PbCd4SeTe4 (R3m, rhombohedral) | MACE-MPA-0 (machine-learned potential) | cell volume (hexagonal axes) 1126 Å³ | number of atoms in the cell 30 | volume per atom 37.55 Å³
MgHg2Se2S (Cmc21) | hybrid DFT (HSE06) | unit-cell volume (Z = 4) 649.9 Å³ | volume per atom 27.08 Å³
Ba3Cr2O8 (R-3m) | PBE0 | unit cell volume (hexagonal axes, 39 atoms) 611.9 Å³
MnPt3Cu (Cmcm, orthorhombic) | DFT (r2SCAN) (remark: not the ground state) | volume of the conventional unit cell (Z = 4) 286.8 Å³ | volume per atom 14.34 Å³